Computed values

MACE-MPA-0 (machine-learned potential) predicts that CsMnFeCl6 in P312 (remark: not the ground state) has a c$_{44}$ of 4.39 GPa, a polycrystalline Poisson's ratio ν (Hill average) of 0.324, a longitudinal wave velocity of the polycrystalline aggregate of 3.191 km/s, a polycrystalline transverse sound velocity of 1.628 km/s and a Debye temperature from elastic constants of 169.8 K. r²SCAN+rVV10 predicts that MnAsS$_{4}$ in C2/m has a single-crystal elastic constant C11 of 34.8 GPa, a single-crystal elastic constant C12 of 12.7 GPa, a single-crystal elastic constant C13 of 17.1 GPa, a single-crystal elastic constant C22 of 147 GPa, a single-crystal elastic constant C23 of 31.8 GPa and a single-crystal elastic constant C33 of 164 GPa. r²SCAN predicts that the (0001) surface of CoNi4 in R-3m (ending in Ni over Ni and Co) has a surface energy of 2.17 J/m². r²SCAN+U gives Ca$_{2}$ZrVO$_{6}$ in C2/m a principal component of the electric field gradient at the calcium site of -2.08 ×10²¹ V/m², a Ca-site field-gradient asymmetry parameter of 0.33, an absolute value of the nuclear quadrupole coupling constant of calcium of 2.05 MHz, a highest Ca NQR frequency of 0.435 MHz, a principal component of the electric field gradient at the zirconium site of 4.91 ×10²¹ V/m² and a Zr-site field-gradient asymmetry parameter of 0.72. r²SCAN predicts that CrNi2Pd in P4/mmm has a L* of 86, a colour parameter a* of -1, a b* (CIELAB color) of 3 and a C* value in CIELAB color space of 3. r²SCAN with spin–orbit coupling predicts that Cr2Rh3Ir3 in Pmmm has a Cr orbital moment for magnetization along the b axis of 0.035 μ_B and a m$_{L}$(Cr) with spins along the a direction of 0.020 μ_B. r²SCAN predicts that In$_{2}$BN$_{2}$P in Imm2 has an E$_{form}$ of -0.23 eV atom⁻¹. r²SCAN+rVV10 gives a Fm-3m Na$_{2}$Se(111)/P2$_{1}$/c As$_{2}$Se$_{3}$(010) junction a work of separation W$_{sep}$ of 0.350 J/m², a shortest nearest-neighbor distance across the interface of 2.90 Å and an interface dipole Δ of -0.782 eV. r²SCAN+rVV10 with HSE06 band edges predicts that the Cmcm Sr$_{2}$Ta$_{2}$O$_{7}$(010)/P2$_{1}$/c Ba$_{3}$As$_{14}$(010) heterojunction has a valence-band offset (Sr$_{2}$Ta$_{2}$O$_{7}$ minus Ba$_{3}$As$_{14}$) of -3.59 eV and a conduction-band offset (Sr$_{2}$Ta$_{2}$O$_{7}$ minus Ba$_{3}$As$_{14}$) of -0.99 eV. r²SCAN predicts that Sr$_{2}$AgCu$_{3}$Sb$_{4}$ in P-4m2 has a lattice parameter a of 4.611 Å and a lattice parameter c of 10.97 Å. r²SCAN predicts that BaAt2·2H2O in C2/c has a splitting of the top two valence bands of 0.24 eV. r²SCAN+U gives Li3Fe2TiO6 in P-1 an electron effective mass at 2° from the a axis of 3.3 m0 and a conduction-band effective mass 4° off the ac-plane normal of 13 m0. r²SCAN predicts that the (010) face of Ca$_{8}$Al$_{3}$ in P-1 (top layer a half layer of Ca$_{2}$Al, then Ca) has an outward relaxation of surface Al atoms relative to the slab center of -0.30 Å. GGA-PBEsol gives MgCd$_{3}$S$_{3}$Se in P3m1 (under biaxial strain of +2.4% in the (0001) plane) a mean atomic volume of 25.6 A^3/atom. r²SCAN+rVV10 predicts that Cs$_{2}$CeNi$_{3}$S$_{6}$ in Fmmm has a mean atomic volume of 24.6 A^3/atom. r²SCAN gives ZrPt$_{2}$Cu in Pmmn a mean atomic volume of 15.7 A^3/atom.